Computed values

crystal; space group; case; method; result
ZnMg2Ca2; No. 139; wavelength: 250, thickness: 10; DFT-PBEsol; "yellowness b* 6; chroma C* 6; share of sunlight that a flat surface absorbs 25 %; transmittance of daylight through a film 10 nm thick 40 %; width of the hyperbolic range of photon energy 0.00 eV; contrast of the reflectance between polarisations at 250 nm 9 points"
NiFeF4; No. 65; -; optB88-vdW; computed band gap 0.00 eV
Gd4K6O9; No. 10; -; DFT-r2SCAN; computed band gap 0.93 eV
NbTl3O4; No. 217; -; DFT-r2SCAN; "density 7.93 g/cm³; cohesive energy 4.62 eV/atom"